First-principles data

According to r²SCAN+rVV10, SrZnC₂O₆ (R-3) has a total magnetic moment per formula unit of 0.00 μ_B. According to r²SCAN+rVV10, SrTaN2 (P21/m) has a total magnetic moment per formula unit of 0.00 μ_B. At the r2SCAN level, Zn2BiSb3 (P41) shows a total magnetic moment per formula unit of 0.00 μ_B. At the r²SCAN+rVV10 level, Hg2SnSe4 (I-4) shows a total magnetic moment per formula unit of 0.00 μ_B. According to r2SCAN, CoHf₃B₃ (Cmcm) has a total magnetic moment per formula unit of 0.00 μ_B. At the PBEsol level, CoFe₇ (I4/mmm) shows a total magnetic moment per formula unit of 17.72 μ_B. According to PBEsol, Ti₂CaS₄ (Imma) (remark: another spin order may be lower) has a total magnetic moment per formula unit of 1.86 μ_B. At the r2SCAN level, orthorhombic dicobalt silicide shows a total magnetic moment per formula unit of 1.5 μ_B.